Formula & Space group & Case & Theory & Result \\
\hline
Cd5Te4S & R3m & - & r2SCAN+rVV10 & isochoric heat capacity (50 K) 124 J/(mol K); isochoric heat capacity (100 K) 195 J/(mol K); isochoric heat capacity (200 K) 233 J/(mol K); isochoric heat capacity (298 K) 242 J/(mol K); isochoric heat capacity (600 K) 247 J/(mol K); isochoric heat capacity (1000 K) 249 J/(mol K) \\
Mg$_2$Pd$_5$Sb & No. 55 & - & r2SCAN & energy above hull 0.0 meV/atom; cohesive energy 3.95 eV/atom; states at Fermi level 0.39 per eV per atom; unenhanced Sommerfeld coefficient 7.28 mJ/(mol K²); density 9.15 g/cm³; formation energy with spin-orbit coupling -0.633 eV/atom \\
Zn4B6O12Te & I-43m & - & r2SCAN & vibrational entropy (50 K) 18 J/(mol K); vibrational entropy (100 K) 71 J/(mol K); vibrational entropy (200 K) 193 J/(mol K); vibrational entropy (298 K) 306 J/(mol K); vibrational entropy (600 K) 596 J/(mol K); vibrational entropy (1000 K) 856 J/(mol K) \\
SrHfGe2O7 & C2 & - & r2SCAN & isochoric heat capacity (50 K) 37 J/(mol K); isochoric heat capacity (100 K) 94 J/(mol K); isochoric heat capacity (200 K) 166 J/(mol K); isochoric heat capacity (298 K) 205 J/(mol K); isochoric heat capacity (600 K) 251 J/(mol K); isochoric heat capacity (1000 K) 265 J/(mol K) \\
V2RuN & R3m & - & r2SCAN & energy above hull 58 meV/atom; cohesive energy 5.90 eV/atom; states at Fermi level 0.52 per eV per atom; unenhanced Sommerfeld coefficient 4.84 mJ/(mol K²); density 8.11 g/cm³ \\
ZnIn$_5$ & No. 65 & - & r2SCAN & cohesive energy 2.18 eV/atom; states at Fermi level 0.42 per eV per atom; unenhanced Sommerfeld coefficient 5.94 mJ/(mol K²); density 7.18 g/cm³ \\
Rb$_3$Ac$_2$ThS$_6$ & No. 12 & - & r2SCAN+rVV10 & energy above hull 36 meV/atom; cohesive energy 5.00 eV/atom; states at Fermi level 0.39 per eV per atom; unenhanced Sommerfeld coefficient 11.0 mJ/(mol K²); density 5.08 g/cm³; formation energy with spin-orbit coupling -2.080 eV/atom \\
YHf$_3$Zr$_2$N$_6$ & No. 12 & - & r2SCAN & energy above hull 42 meV/atom; cohesive energy 7.21 eV/atom; states at Fermi level 0.26 per eV per atom; unenhanced Sommerfeld coefficient 7.4 mJ/(mol K²); density 10.11 g/cm³; formation energy with spin-orbit coupling -1.928 eV/atom \\
MnPt$_4$ & No. 87 & - & r2SCAN & isochoric heat capacity (50 K) 51.0 J/(mol K); isochoric heat capacity (100 K) 94.0 J/(mol K); isochoric heat capacity (200 K) 115.5 J/(mol K); isochoric heat capacity (298 K) 120.5 J/(mol K); isochoric heat capacity (600 K) 123.5 J/(mol K); isochoric heat capacity (1000 K) 124.5 J/(mol K) \\
Ga-doped AgIn$_2$ (Ga on 4/16 In sites) & - & - & r2SCAN & volume change on forming from the elements -3.52 %; heat of formation 0.00236 eV/atom; energy above competing phases 0.040 eV/atom \\
SrCaAl2 & Cmcm & - & r2SCAN & energy above hull 60 meV/atom; cohesive energy 2.98 eV/atom; states at Fermi level 0.41 per eV per atom; unenhanced Sommerfeld coefficient 3.84 mJ/(mol K²); density 2.17 g/cm³ \\
Sr$_3$MnTi$_2$O$_9$ & No. 164 & - & r2SCAN+U & vibrational entropy (50 K) 16 J/(mol K); vibrational entropy (100 K) 72 J/(mol K); vibrational entropy (200 K) 200 J/(mol K); vibrational entropy (298 K) 308 J/(mol K); vibrational entropy (600 K) 536 J/(mol K); vibrational entropy (1000 K) 718 J/(mol K) \\
NiPt$_2$ & No. 139 & - & PBEsol+DMFT & electronic heat capacity coefficient γ 18.357 mJ/(mol K²) \\
Sc6TiRh5 & Cmmm & - & r2SCAN & energy above hull 66 meV/atom; cohesive energy 5.51 eV/atom; states at Fermi level 0.37 per eV per atom; unenhanced Sommerfeld coefficient 10.6 mJ/(mol K²); density 6.73 g/cm³ \\
YCu$_4$Ag & No. 216 & - & r2SCAN & energy above hull 0.0 meV/atom; cohesive energy 3.98 eV/atom; states at Fermi level 0.59 per eV per atom; unenhanced Sommerfeld coefficient 8.34 mJ/(mol K²); density 8.41 g/cm³ \\
Ru$_3$Rh$_5$ & No. 25 & - & PBEsol+DMFT & electronic heat capacity coefficient γ 27.248 mJ/(mol K²) \\
Y2FeSn2 & C2/m & - & r2SCAN & energy above hull 117 meV/atom; cohesive energy 4.45 eV/atom; states at Fermi level 0.54 per eV per atom; unenhanced Sommerfeld coefficient 6.35 mJ/(mol K²); density 6.47 g/cm³; formation energy with spin-orbit coupling -0.567 eV/atom \\
Sc2Zr3Ni4 & P21/c & - & r2SCAN & energy above hull 80 meV/atom; cohesive energy 5.20 eV/atom; states at Fermi level 0.81 per eV per atom; unenhanced Sommerfeld coefficient 17.19 mJ/(mol K²); density 6.31 g/cm³ \\
RhPdAuSn & No. 216 & - & r2SCAN & energy above hull 56 meV/atom; cohesive energy 4.35 eV/atom; states at Fermi level 0.55 per eV per atom; unenhanced Sommerfeld coefficient 5.16 mJ/(mol K²); density 13.26 g/cm³; formation energy with spin-orbit coupling -0.291 eV/atom \\
HfZrTiVS$_8$ & No. 10 & fixed HfZrTiSnS$_8$ cell & PBEsol+DMFT & electronic heat capacity coefficient γ 58.43 mJ/(mol K²) \\
YPbH & No. 187 & - & r2SCAN & energy above hull 0.0 meV/atom; cohesive energy 3.75 eV/atom; states at Fermi level 0.22 per eV per atom; unenhanced Sommerfeld coefficient 1.56 mJ/(mol K²); density 8.15 g/cm³; formation energy with spin-orbit coupling -0.681 eV/atom \\
Ca$_2$Zr$_7$O$_{16}$ & No. 148 & - & r2SCAN & vibrational entropy (50 K) 18 J/(mol K); vibrational entropy (100 K) 95 J/(mol K); vibrational entropy (200 K) 288 J/(mol K); vibrational entropy (298 K) 460 J/(mol K); vibrational entropy (600 K) 838 J/(mol K); vibrational entropy (1000 K) 1140 J/(mol K) \\
Ba$_5$AuO & No. 15 & - & r2SCAN & energy above hull 36 meV/atom; cohesive energy 3.36 eV/atom; states at Fermi level 0.70 per eV per atom; unenhanced Sommerfeld coefficient 11.62 mJ/(mol K²); density 4.07 g/cm³; formation energy with spin-orbit coupling -1.009 eV/atom \\
PbZnF$_6$ & No. 148 & - & r2SCAN & vibrational entropy (50 K) 23.2 J/(mol K); vibrational entropy (100 K) 70.4 J/(mol K); vibrational entropy (200 K) 156.0 J/(mol K); vibrational entropy (298 K) 220.8 J/(mol K); vibrational entropy (600 K) 348.8 J/(mol K); vibrational entropy (1000 K) 448.8 J/(mol K) \\